Calculated properties

Pb2SeSO6 (Pm) by DFT-LDA -> cell volume (10 atoms) 143.4 Å³
Zr2Ge2TeSe (P4mm) by SG4 -> cell volume 119.2 Å³, number of formula units Z 1
W3Ag (R-3m) by EAM (force field) -> cell volume (hexagonal axes, 12 atoms) 199.3 Å³, volume per atom 16.60 Å³
Tl6Si2O7 (P-3) by r2SCAN meta-GGA -> cell volume 651.3 Å³, number of atoms in the cell 30
wurtzite AlP (P63mc) by DFT (PBE) -> cell volume (4 atoms) 83.54 Å³
Ba2FeZnN (P4/mmm) by DFT (PBEsol) (remark: not the ground state; doubtful) -> cell volume 113.5 Å³, number of formula units Z 1, volume per atom 22.71 Å³
Cs2Au2SeS5 (C2) by BLYP -> cell volume 672.9 Å³, number of formula units Z 2
BiGaF6 (R-3) by DFT-LDA -> cell volume (hexagonal axes) 320.9 Å³, number of atoms in the cell 24, volume per atom 13.37 Å³
Na2Mg5InSn2 (P63/mmc) by r2SCAN meta-GGA -> cell volume 546.8 Å³, number of atoms in the cell 20
Y3VO6 (Ibca) by r2SCAN meta-GGA -> cell volume (80 atoms) 1098 Å³
CaMgV2O7 (C2) by HSE06 hybrid DFT -> cell volume 291.7 Å³, number of formula units Z 2
TiNb2Ni3Cu3Al3 (Imm2) by DFT (PBEsol) -> cell volume (24 atoms) 315.7 Å³, volume per atom 13.15 Å³